Computed values

[r²SCAN shifted to the HSE06 gap] GaPSeS3 (space group P1): refractive index n for 589 nm light polarised at 20° to the c axis = 2.43, refractive index for 589 nm light polarised at an angle of 37° to the b-axis = 2.50, index of refraction at 37° to the a-axis for a wavelength of 589 nm = 2.53
[r²SCAN] Tl2MnTi2S6 (space group C2/m): volume = 22.7 Å3/atom
[r²SCAN+rVV10] PtAu2F8 (space group P-1, triclinic) (remark: without LO-TO splitting): highest phonon wavenumber at q = 0 (without LO–TO splitting) = 584 cm^-1
[r²SCAN] B22P3SeS3 (space group P-3m1): shear modulus G = 48 GPa, Young's modulus E = 117 GPa
[r²SCAN] PrRuSn (space group Pnma, orthorhombic): N(E_F) with SOC = 0.59 per eV per atom
[r²SCAN] HgSnF6 (space group R-3, rhombohedral), in the HgPbF6 lattice: softest optical mode frequency at q = 0 (negative if unstable) = 85.83 cm^-1, relative permittivity ε_r (electronic contribution, averaged over directions) = 2.404, n_∞ (orientational average) = 1.550, optical birefringence (extraordinary minus ordinary) = 0.051
[r²SCAN] ScPdPtCu (space group I-4m2, tetragonal): bandwidth of hyperbolic dispersion = 0.00 eV, mean ε2 over 800–2500 nm (interband only, no Drude term) = 19
[r²SCAN] U2NpZrN4 (space group P2/m): computed SOC-corrected band gap = 0.00 eV